- monoclinic Cu3N3Ti4Zr2 (C2/c): r2SCAN meta-GGA Zr 4d partial density of states at the Fermi level per eV per Zr atom 0.84, Ti 3d partial density of states at the Fermi level per eV per Ti atom 0.90, Cu 3d partial density of states at the Fermi level per eV per Cu atom 0.18, N 2p partial density of states at the Fermi level per eV per N atom 0.10
- tetragonal PtSn2Y (P4/nmm): r2SCAN meta-GGA Y 4d partial density of states at the Fermi level per eV per Y atom 0.38, Pt 5d partial density of states at the Fermi level per eV per Pt atom 0.16, Sn 5s partial density of states at the Fermi level per eV per Sn atom 0.059, Sn 5p partial density of states at the Fermi level per eV per Sn atom 0.21
- rhombohedral AuMg4Pt (R-3m): r2SCAN meta-GGA Pt 5d partial density of states at the Fermi level per eV per Pt atom 0.11, Au 5d partial density of states at the Fermi level per eV per Au atom 0.029
- orthorhombic AlBa3Ge3 (Imm2): r2SCAN meta-GGA Ba 5d partial density of states at the Fermi level per eV per Ba atom 0.52, Al 3p partial density of states at the Fermi level per eV per Al atom 0.33, Ge 4s partial density of states at the Fermi level per eV per Ge atom 0.039, Ge 4p partial density of states at the Fermi level per eV per Ge atom 0.16
- tetragonal La4N10W3 (I4/mmm): r2SCAN meta-GGA La 5d partial density of states at the Fermi level per eV per La atom 0.046, La 4f partial density of states at the Fermi level per eV per La atom 0.033, W 5d partial density of states at the Fermi level per eV per W atom 0.044, N 2p partial density of states at the Fermi level per eV per N atom 0.26
- orthorhombic Al3Au2Ti3 (Pmmm): r2SCAN meta-GGA Ti 3d partial density of states at the Fermi level per eV per Ti atom 0.72, Au 5d partial density of states at the Fermi level per eV per Au atom 0.094, Al 3p partial density of states at the Fermi level per eV per Al atom 0.15
- orthorhombic CrPo2 (Pnnm): r2SCAN+rVV10 Cr 3d partial density of states at the Fermi level per eV per Cr atom 0.55, Po 6p partial density of states at the Fermi level per eV per Po atom 0.49
- trigonal LaPt2ScSi2 (P-3m1): r2SCAN meta-GGA La 5d partial density of states at the Fermi level per eV per La atom 0.55, La 4f partial density of states at the Fermi level per eV per La atom 0.069, Sc 3d partial density of states at the Fermi level per eV per Sc atom 0.31, Pt 5d partial density of states at the Fermi level per eV per Pt atom 0.19, Si 3p partial density of states at the Fermi level per eV per Si atom 0.28